Calculated properties

compound & symmetry & method & remark & result \\
\hline
Ba₂Pt & Fm-3m & r2SCAN meta-GGA & - & average interband ε₂ between 800 and 2500 nm 25 \\
amorphous B₅₆N₄₄ (2.359 g/cm3) & - & r2SCAN with HSE06's shift & a learned potential made the glass; this method failed a lab check: refractive index & refractive index at 633 nm 2.347 \\
MnFeO3 & R3 & r2SCAN meta-GGA & - & net magnetic moment μ 0.80 μ_B/atom \\
CaCo2Si2 & P4/nmm & r2SCAN meta-GGA & - & bulk modulus B_0 130 GPa \\